[r2SCAN+U] SrNiO2 [Cmcm]: lowest directional κL at 300 K (r2SCAN) = 3.60 W/(m·K), κph anisotropy (most conductive over least conductive direction) at T = 300 K in r2SCAN = 2.2, ⟨Γ/ω⟩ (phonon BTE, r2SCAN, 300 K) = 3.0 %, r2SCAN-BTE phonon thermal conductivity at 300 K, maximised over all directions = 7.75 W/(m·K), phonon mean-free-path at a normalised accumulated thermal conductivity of 0.5 at 300 K (Peierls–Boltzmann equation, r²SCAN) = 26.8 nm, isotropic average of the lattice thermal conductivity tensor at 300 K without isotopic disorder (phonon Boltzmann equation, r2SCAN meta-GGA) = 5.69 W/(m·K)